DFT results

We ran r2SCAN+U on trigonal Ti2OF5 in P3_221, #154 and found that its unit cell volume (Z = 3) is 337.7 Å³.
When orthorhombic La2SnO5 in Pnma, #62 is calculated with r2SCAN+rVV10, the cell volume is 519.4 Å³, the number of formula units Z is 4 and the volume per atom is 16.23 Å³.
When cubic In2Pb in Fm-3m, #225 is calculated with LDA, the cell volume is 365.0 Å³, the number of atoms in the cell is 12 and the volume per atom is 30.41 Å³.
When cubic K2BiNbO6 in P23, #195 is calculated with r2SCAN, the cell volume V (Z = 6) is 964.2 Å³.
We ran PBEsol on Al3InP4 in P-43m and found that its volume of the unit cell is 172.5 Å³, its number of formula units Z is 1 and its volume per atom is 21.57 Å³.
We ran HSE06+D3(BJ) on trigonal TaO2 (tantalum(IV) oxide) in P-3m1, #164 and found that its volume of the conventional unit cell (3 atoms) is 36.17 Å³.
When cubic TiNbMo2 in Fm-3m, #225 is calculated with MACE-MPA-0 (machine-learned potential), the unit cell volume is 264.9 Å³, the number of formula units Z is 4 and the volume per atom is 16.56 Å³.
We ran r2SCAN on Ra2La(CO3)3F in P21/m and found that its unit-cell volume (Z = 2) is 458.6 Å³.
We ran r2SCAN+rVV10 on monoclinic KCrO3F (potassium fluorotrioxochromate(VI)) in Cc, #9 and found that its unit cell volume (Z = 4) is 371.8 Å³ and its volume per atom is 15.49 Å³.
When orthorhombic GaSn in Imm2, #44 is calculated with PBE, the unit-cell volume is 286.8 Å³, the number of formula units Z is 6 and the volume per atom is 23.90 Å³.
We ran r2SCAN on V5Al2 in C2/m and found that its conventional cell volume is 197.8 Å³ and its number of atoms in the cell is 14.
We ran PET-MAD-S 1.6 (machine-learned potential) on cubic Ca3NF3 in Pm-3m, #221 and found that its conventional cell volume (Z = 1) is 110.0 Å³.
When Pb6S3SeTe2 in C2/m is calculated with PET-OMAD-S (machine-learned potential), the unit cell volume (Z = 2) is 687.4 Å³.
When Ca3O2Se in P-3m1 is calculated with r2SCAN, the cell volume is 104.7 Å³, the number of formula units Z is 1 and the volume per atom is 17.45 Å³.
When Y3TaN4 in Cmmm is calculated with r2SCAN, the cell volume V is 211.8 Å³, the number of formula units Z is 2 and the volume per atom is 13.24 Å³.
We ran r2SCAN on trigonal AgPd2O3 in P-3m1, #164 and found that its cell volume is 160.0 Å³, its number of formula units Z is 2 and its volume per atom is 13.33 Å³.
When monoclinic ScSbS3 in C2/m, #12 is calculated with rev-vdW-DF2, the volume of the conventional unit cell (20 atoms) is 430.9 Å³.
When orthorhombic CdIr3O8 in Cmmm, #65 is calculated with r2SCAN, the conventional cell volume is 270.7 Å³, the number of formula units Z is 2 and the volume per atom is 11.28 Å³.
We ran r2SCAN on Cs2BeCl4 in P21/m and found that its unit cell volume is 457.0 Å³ and its number of atoms in the cell is 14.
We ran PET-OMAD-S (machine-learned potential) on famatinite Cu3SbS4 and found that its cell volume V (Z = 2) is 303.0 Å³ and its volume per atom is 18.94 Å³.
When hexagonal VWSe4 in P-6m2, #187 is calculated with PBE+D3(BJ), the unit-cell volume is 117.1 Å³ and the number of atoms in the cell is 6.
When cubic Ni3Si (trinickel silicide) in Pm-3m, #221 is calculated with LDA, the cell volume is 40.28 Å³ and the number of atoms in the cell is 4.
When MgAu2F8 in C2/m is calculated with optB88-vdW, the volume of the conventional unit cell (Z = 2) is 304.6 Å³ and the volume per atom is 13.84 Å³.
We ran MACE-MPA-0 (machine-learned potential) on MgCdZn2O4 in Cm and found that its unit cell volume (16 atoms) is 214.5 Å³.